Ca2PtO4 (Cmmm), at 300 K | r²SCAN | median free path (heat carriers) 55 nm | median speed (heat carriers) 3.2 km/s | median lifetime (heat carriers) 17 ps
NbTiN (P31m, trigonal) | MACE-MPA-0 (machine-learned potential) | lowest optical phonon at the zone centre (negative if imaginary) 143.4 cm⁻¹
CuAuSn (I4/mmm, tetragonal) | r²SCAN | colour CIELAB (L*) 90 | colour CIELAB (a*) 0.00 | colour CIELAB (b*) 6 | colour CIELAB (C*) 6
Ca2AlSbO6 (P21/c, monoclinic), electrons | HSE06+SOC | highest power factor over relaxation time (300 K) 2.9 ×10¹⁰ W/(m K² s) | highest power factor over relaxation time (600 K) 8.0 ×10¹⁰ W/(m K² s) | highest power factor over relaxation time (900 K) 14 ×10¹⁰ W/(m K² s)
ScTe5 (Cmcm, orthorhombic) | vdW-DF-cx | density 5.87 g/cm³ | energy above competing phases 48 meV/atom | states at Fermi level 0.28 per eV per atom
Cu3Zn2S5 (R3m, rhombohedral), (11-20) surface | r²SCAN | work function 6.00 eV
Pt2NiGe (I4/mcm) | r²SCAN | field gradient Vzz (Ni) -3.08 ×10²¹ V/m² | field gradient's asymmetry (Ni) 0.00 | quadrupole coupling size (Ni) 12.0 MHz | highest NQR line (Ni) 6.02 MHz | field gradient Vzz (Ge) -3.10 ×10²¹ V/m² | field gradient's asymmetry (Ge) 0.00
cubic Sc2O3 (Ia-3), interstitial Si | r²SCAN with HSE06 band edges | transition level above valence band (+4/+2) 3.52 eV | transition level below conduction band (+4/+2) 2.17 eV | transition level above valence band (+2/0) 4.46 eV | transition level below conduction band (+2/0) 1.24 eV | transition level above valence band (0/-1) 4.92 eV | transition level below conduction band (0/-1) 0.77 eV
Ta4ON (I-4m2, tetragonal) | GGA-PBEsol | density of states within about 0.2 eV of the Fermi level 0.422 states/eV per atom | shear modulus (Hill average) 128.3 GPa | Young's modulus (Hill average) 333.9 GPa | elastic constant C11 514.3 GPa | elastic constant C12 138.6 GPa | elastic constant C13 195.0 GPa
YMg2Co9 (R-3m, rhombohedral) | r²SCAN | resistivity times mean free path along worst axis 19.3 ×10⁻¹⁶ Ω m² | spin polarisation of current 61 %
AgCu2PS4(110) [Pmn21] with a SrMg(111) [Pm-3m] overlayer | r²SCAN+rVV10 | shortest distance across 2.51 Å | interface dipole -1.90 eV
rock-salt MoC | vdW-DF-cx | volume 10.3 Å³ per atom
Sr5Zn2Bi5 (C2/m) | r²SCAN+rVV10 | plasma frequency 1.84 eV | rms Fermi velocity 3.88 ×10⁵ m/s | resistivity times mean free path 60.8 ×10⁻¹⁶ Ω m² | lowest plasma frequency 0.74 eV | highest plasma frequency 2.34 eV | resistivity times mean free path along best axis 35.8 ×10⁻¹⁶ Ω m²
Y3In2Al (Cmmm, orthorhombic) | r²SCAN | width of hyperbolic range 0.00 eV | mean interband ε2 from 800 to 2500 nm 28
SrCu4Ag (Cmmm, orthorhombic) | r²SCAN | plasma frequency 5.94 eV | rms Fermi velocity 7.48 ×10⁵ m/s | resistivity times mean free path 11.4 ×10⁻¹⁶ Ω m² | lowest plasma frequency 4.84 eV | highest plasma frequency 7.23 eV | resistivity times mean free path along best axis 8.10 ×10⁻¹⁶ Ω m²
Rb3PuV2O8 (P-3m1, trigonal) | r²SCAN+U | net moment 0.36 μB per atom
Tl2TiFCl4 (P4/mmm, tetragonal), Br-on-Cl substitution, 1/16 substitution | HSE | lattice constant a 7.627 Å | lattice constant c 3.962 Å | mean distance from the doped site to its nearest neighbour 2.614 Å | change in volume per atom 0.668 %
RbNaSeO3 (P-3m1, trigonal) | r²SCAN | mean Bader basin volume (Rb) 23.4 Å³ | mean Bader basin volume (Na) 8.9 Å³ | mean Bader basin volume (Se) 16.7 Å³ | mean Bader basin volume (O) 17.1 Å³
Hf6Ni16Ge7 (Fm-3m) | r²SCAN | bulk modulus 199 GPa
YScCr2B8 (Pmc21, orthorhombic) | r²SCAN | mean Bader charge (Y) 1.74 e | mean Bader charge (Sc) 1.70 e | mean Bader charge (Cr) 0.89 e | mean Bader charge (B) -0.65 e
Rb4IBr3F4 (Amm2, orthorhombic) | PET-MAD-S 1.6 (machine-learned potential) | bulk modulus 22 GPa
ThTe3 (P21/m, monoclinic) | r²SCAN+rVV10 | rms displacement at 298 K (Th, a) 0.102 Å | rms displacement at 298 K (Th, b) 0.086 Å | rms displacement at 298 K (Th, c) 0.110 Å | rms displacement at 298 K (Te, a) 0.112 Å | rms displacement at 298 K (Te, b) 0.121 Å | rms displacement at 298 K (Te, c) 0.133 Å
Ti3Pd2Zn (P4mm, tetragonal) | r²SCAN | nearest neighbours (Pd–Zn) 2.64 Å | nearest neighbours (Ti–Pd) 2.68 Å | nearest neighbours (Ti–Zn) 2.73 Å
Ti3Hf (P63/mmc, hexagonal) | GGA-PBEsol | theoretical band gap 0.00 eV